DFT results

CdS in P6$_3$mc; PET-MAD-S 1.6 (machine-learned potential); volume of the conventional unit cell (20 atoms): 507.3 Å³
Sr$_3$B$_2$S$_6$ in C2/c; r2SCAN; cell volume: 1031 Å³; number of formula units Z: 4